Simulation summary

Te₀.₁₄₈Zr₀.₈₅₂Se₂ (P-3m1), disordered solid solution | HSE06 | least direct gap at the points calculated: 1.91 eV | theoretical gap bowing: 0.15 eV